{"formula": "magnesite (magnesium carbonate)", "xc": "the RPA on formation and cohesion (on r²SCAN's orbitals)", "RPA atomization energy per atom [eV atom⁻¹]": 5.41, "formation energy from exact exchange plus RPA correlation (EXX+RPA) [eV atom⁻¹]": -2.24, "observed": "cohesive energy = 2725 kJ/mol (standard enthalpy of atomisation), formation enthalpy = -1095.8 kJ/mol (298 K)"}
{"formula": "kagome iron monogermanide", "xc": "the RPA on formation and cohesion (on r²SCAN's orbitals)", "RPA atomization energy per atom [eV atom⁻¹]": 4.08, "formation energy from exact exchange plus RPA correlation (EXX+RPA) [eV atom⁻¹]": -0.04}
{"formula": "CaMn2F6", "sg": "P42/mnm, no. 136", "xc": "the RPA on formation and cohesion (on r²SCAN's orbitals)", "RPA atomization energy per atom [eV atom⁻¹]": 4.51}
{"formula": "strontium selenite", "sg": "P21/m, no. 11", "xc": "the RPA on formation and cohesion (on r²SCAN's orbitals)", "RPA atomization energy per atom [eV atom⁻¹]": 4.37, "formation energy from exact exchange plus RPA correlation (EXX+RPA) [eV atom⁻¹]": -2.12, "observed": "SrSeO3 (phase not stated): formation enthalpy = -250.4 kcal/mol (298 K)"}